{"formula": "tetragonal GaNb₂", "sg": "I4/mmm, No. 139", "xc": "r²SCAN", "mass density [g/cm³]": 8.252, "average nearest-neighbour interatomic distance [Å]": 2.822, "unit-cell parameter a [Å]": 3.438, "c lattice constant [Å]": 8.700, "mean bond length between the Ga site and its 10 nearest neighbours [Å]": 2.841}
{"formula": "La2PdPt4Si3", "sg": "P-4m2", "xc": "r²SCAN", "mass density [g/cm³]": 11.1}
{"formula": "orthorhombic WCo₂Si₆", "sg": "C222, No. 21", "xc": "r²SCAN", "mass density [g/cm³]": 7.028, "average nearest-neighbour interatomic distance [Å]": 2.400, "unit-cell parameter a [Å]": 4.471, "lattice parameter b [Å]": 7.557, "c lattice constant [Å]": 6.577, "mean bond length between the Co site and its 10 nearest neighbours [Å]": 2.541}
{"formula": "GeSiSe4", "sg": "P21/c", "xc": "r2SCAN+rVV10", "mass density [g/cm³]": 3.95, "energy above the lowest-energy combination of other phases [meV/atom]": 8, "E_coh [eV per atom]": 3.68}
{"formula": "a-B₂₁Fe₆₂Mo₇Si₁₀", "xc": "r²SCAN", "remark": "a learned potential made the glass", "ρ [g/cm³]": 7.184, "average number of nearest neighbors per atom": 11.965, "average bond length d_avg [Å]": 2.481, "ΔE_form [eV per atom]": -0.030}
{"formula": "orthorhombic GeSe₃S", "sg": "Pna2₁, No. 33", "xc": "r2SCAN+rVV10", "mass density [g/cm³]": 4.13, "energy above the lowest-energy combination of other phases [meV/atom]": 22, "E_coh [eV per atom]": 3.24}
{"formula": "rhombohedral TiMoP₃O₁₂", "sg": "R3c, No. 161", "xc": "r2SCAN+U", "mass density [g/cm³]": 3.09}
{"formula": "non-crystalline Ag₂₄Sb₁₃Se₅₃Si₁₀", "xc": "r2SCAN+rVV10", "remark": "a learned potential made the glass", "ρ [g/cm³]": 5.58}
{"formula": "non-crystalline Hf₀.₈₂Al₀.₁₈O₁.₉₁", "xc": "r2SCAN+rVV10", "remark": "a learned potential made the glass", "ρ [g/cm³]": 8.68}
{"formula": "tetragonal MnMoV₄", "sg": "P4/mmm, No. 123", "xc": "r²SCAN", "mass density [g/cm³]": 7.33, "energy above the lowest-energy combination of other phases [meV/atom]": 29, "E_coh [eV per atom]": 4.67, "density of states at the Fermi level [per eV per atom]": 0.90}
{"formula": "orthorhombic Ge₂SiS₆", "sg": "Ibam, No. 72", "xc": "r²SCAN", "mass density [g/cm³]": 2.80}
{"formula": "amorphous Ta84Zr16 oxide", "xc": "r2SCAN+rVV10", "remark": "a learned potential made the glass", "ρ [g/cm³]": 7.30}
{"formula": "monoclinic Ge₂₃O₄₈As", "sg": "C2, No. 5", "xc": "r2SCANh", "mass density [g/cm³]": 4.25}
{"formula": "a-B₇Co₆₉Y₂₄", "xc": "r²SCAN", "remark": "a learned potential made the glass", "ρ [g/cm³]": 6.862, "ΔE_form [eV per atom]": 0.002}
{"formula": "WFe", "sg": "Cmmm", "xc": "GGA-PBEsol", "mass density [g/cm³]": 15.43, "average nearest-neighbour interatomic distance [Å]": 2.572, "unit-cell parameter a [Å]": 3.611, "lattice parameter b [Å]": 11.71, "c lattice constant [Å]": 3.661, "mean bond length between the W site and its 12 nearest neighbours [Å]": 2.635}
{"formula": "hexagonal SnNiGd", "sg": "P6₃/mmc, No. 194", "xc": "GGA-PBEsol", "mass density [g/cm³]": 9.127, "average nearest-neighbour interatomic distance [Å]": 2.764, "unit-cell parameter a [Å]": 4.477, "c lattice constant [Å]": 7.016, "average distance d_avg from Sn to the 3 nearest atoms [Å]": 2.585}